Calculated properties

## BaSm2ZnO5 [Pnma]
r2SCAN meta-GGA results
ε_∞: 4.31

## AgCu2PS4 [I-42m, no. 121], Cu_i
r2SCAN with HSE06 band edges results
remark: further charges may be stable
zero-phonon line for hole capture in charge state -1: 1.85 eV
Franck–Condon relaxation energy on hole trapping by the -1 charge state: 0.32 eV
⟨ħω⟩ (h⁺ capture, initial q = -1): 27 meV
lower limit on the Huang–Rhys factor for hole capture by a center of charge -1: 11.8
ΔE_b (classical, nonradiative hole capture, q = -1): 1.81 eV
luminescence peak if a centre of charge -1 captures a hole radiatively: 1.53 eV

## Li2SrAsP [I4mm, no. 107]
AM05 results
volume: 19.1 Å³ per atom

## CaMgSnF6 [P312, no. 149]
r2SCAN meta-GGA results
Kurtz–Perry effective second-harmonic generation coefficient d_KP: 0.39 pm/V
max. d_SHG (all polarizations parallel): 0.56 pm/V
Miller's rule coefficient Δ: 0.116 pm/V